Calculated properties

## zinc blende ScN
r2SCAN results
unit cell volume: 115.6 Å³
number of atoms in the cell: 8

## Cd2ZnS3 (P3m1)
PBE results
unit cell volume: 143.5 Å³
number of atoms in the cell: 6

## CuAgIn (Cc)
r2SCAN+rVV10 results
unit-cell volume (Z = 4): 202.7 Å³

## In2Ce (Cmmm)
SevenNet-l3i5 (machine-learned potential) results
cell volume V (6 atoms): 157.2 Å³
volume per atom: 26.19 Å³

## Sn3Au3Si (Cm)
PBEsol results
volume of the unit cell (14 atoms): 310.0 Å³

## Cu2HgGeTeS2Se (Cm)
PET-MAD-S 1.6 (machine-learned potential) results
unit-cell volume (16 atoms): 365.3 Å³

## InB2Sb3 (P3m1)
PBE results
conventional cell volume: 140.6 Å³
number of formula units Z: 1

## WTaCN (Pmm2)
LDA results
volume of the unit cell: 41.02 Å³
number of formula units Z: 1
volume per atom: 10.25 Å³

## NbWC2 (Pmm2)
PBEsol results
unit-cell volume (Z = 1): 43.19 Å³
volume per atom: 10.80 Å³

## GaAgIrTi (F-43m)
WC results
volume of the unit cell (16 atoms): 241.8 Å³

## TaNbC2 (P4mm)
PBEsol results
conventional cell volume: 131.8 Å³
number of formula units Z: 3

## Hg4SSe3 (P3m1)
AM05 results
unit cell volume: 222.8 Å³
number of atoms in the cell: 8
volume per atom: 27.85 Å³

## Ga2U (P6/mmm)
PET-OMat-S (machine-learned potential) results
remark: doubtful: the cell's symmetry or starting geometry may have kept it from a lower structure
conventional cell volume: 56.91 Å³
number of formula units Z: 1

## ordered Cd0.5Zn0.5O (P3m1)
LDA results
unit cell volume (4 atoms): 54.04 Å³

## NaZnBi (P4/nmm)
r2SCAN+rVV10 results
cell volume V (6 atoms): 151.6 Å³

## LaCuOSe (P4/nmm)
MACE-MPA-0+D3(BJ) (machine-learned potential) results
unit cell volume (8 atoms): 140.7 Å³

## Ga4PbCa3O10 (P1)
MACE-MPA-0+D3(BJ) (machine-learned potential) results
unit cell volume: 228.5 Å³
number of formula units Z: 1

## ZnCd2MgO4 (Imma)
r2SCANh results
unit cell volume: 357.1 Å³
number of formula units Z: 4

## Sn3SiGe4 (P-43m)
GFN1-xTB (tight binding) results
unit-cell volume: 213.4 Å³
number of formula units Z: 1

## MgSr2Cl6 (P2_1/c)
r2SCAN+rVV10 results
conventional cell volume: 447.8 Å³
number of formula units Z: 2

## CuCa2O3 (Immm)
CHGNet 0.3.0 (machine-learned potential) results
volume of the conventional unit cell (12 atoms): 153.7 Å³
volume per atom: 12.81 Å³

## ZrHfSr2O6 (P4/m)
PBEsol results
unit-cell volume: 136.3 Å³
number of formula units Z: 1

## stannite-type SnMnCu2S4
LDA results
unit cell volume: 304.6 Å³
number of atoms in the cell: 16
volume per atom: 19.04 Å³

## CaSe2 (C2/c)
AM05 results
unit-cell volume: 303.5 Å³
number of atoms in the cell: 12

## CsAuCmTe3 (Cmcm)
r2SCAN+rVV10 results
volume of the conventional unit cell: 847.2 Å³
number of atoms in the cell: 24

## Cu2Na (Fd-3m)
MACE-MPA-0 (machine-learned potential) results
volume of the unit cell: 386.5 Å³
number of atoms in the cell: 24
volume per atom: 16.11 Å³

## HfSi (Cmmm)
r2SCAN results
unit cell volume (4 atoms): 69.87 Å³

## Ba3PtO4 (I4/mmm)
r2SCAN+rVV10 results
cell volume: 286.4 Å³
number of atoms in the cell: 16

## In2Ag6CaSr3 (Pm)
r2SCAN results
unit cell volume: 312.3 Å³
number of formula units Z: 1

## Ca2NaN (Cmcm)
r2SCAN results
unit cell volume (16 atoms): 433.1 Å³
volume per atom: 27.07 Å³

## Al2OsFeTa2 (C2/m)
r2SCAN results
volume of the conventional unit cell: 178.4 Å³
number of atoms in the cell: 12

## MoSi2 (Pnma)
r2SCAN results
volume of the conventional unit cell: 169.0 Å³
number of formula units Z: 4
volume per atom: 14.08 Å³